{"compound": "intermetallic FeCo6Ni", "space_group": "Amm2, No. 38", "method": "DFT (r2SCAN)", "electrons per atom (filled shells, Fe 3d)": 6.7, "band centre from the Fermi level (filled shells, Fe 3d) [eV]": -3.00, "electrons per atom (filled shells, Co 3d)": 7.8, "band centre from the Fermi level (filled shells, Co 3d) [eV]": -2.73, "electrons per atom (filled shells, Ni 3d)": 8.8, "band centre from the Fermi level (filled shells, Ni 3d) [eV]": -2.31}
{"compound": "silicon boron phosphorus oxide glass (B/(Si+B+P) = 0.29, P/(Si+B+P) = 0.19)", "method": "r²SCAN+rVV10", "remark": "a learned potential made the glass", "harmonic heat capacity (100 K) [J/(g K)]": 0.274, "harmonic heat capacity (150 K) [J/(g K)]": 0.423, "harmonic heat capacity (200 K) [J/(g K)]": 0.552, "harmonic heat capacity (250 K) [J/(g K)]": 0.663, "harmonic heat capacity (300 K) [J/(g K)]": 0.759, "harmonic heat capacity (400 K) [J/(g K)]": 0.909}
{"compound": "Ba8SrB6N12", "space_group": "Pm-3m, No. 221", "system": "conduction electrons", "method": "HSE06 + SOC", "highest power factor over relaxation time (300 K) [×10¹⁰ W/(m K² s)]": 9.1, "highest power factor over relaxation time (600 K) [×10¹⁰ W/(m K² s)]": 29, "highest power factor over relaxation time (900 K) [×10¹⁰ W/(m K² s)]": 50}
{"compound": "ordered BaW0.5Mo0.5O4", "space_group": "I-4, No. 82", "method": "DFT (r2SCAN)", "formation energy [eV per atom]": -2.8}
{"compound": "wurtzite GaN", "space_group": "P63mc", "system": "Cd on Ga's site next to Sn on Ga's site", "method": "DFT (r2SCAN)", "transition level above valence band (+1/0) [eV]": -0.10}
{"compound": "intermetallic HfPdSn", "space_group": "P63mc, No. 186", "method": "DFT (r2SCAN)", "field gradient Vzz (Hf) [×10²¹ V/m²]": -4.82, "field gradient's asymmetry (Hf)": 0.00, "quadrupole coupling size (Hf) [MHz]": 393, "highest NQR line (Hf) [MHz]": 84.2, "field gradient Vzz (Pd) [×10²¹ V/m²]": -0.88, "field gradient's asymmetry (Pd)": 0.00}
{"compound": "sodium silver palladium selenide (NaAgPdSe2)", "space_group": "C2/m, No. 12", "method": "DFT (r2SCAN)", "volume [Å³ per atom]": 24}
{"compound": "TbMg(110) (Pm-3m)/Y2SiO5(20-1) (C2/c)", "method": "r²SCAN+rVV10 with HSE06 band edges", "remark": "this method failed a lab check: a barrier's change between two metals on one substrate; 4f levels left out", "electron barrier [eV]": 1.35, "hole barrier [eV]": 5.21}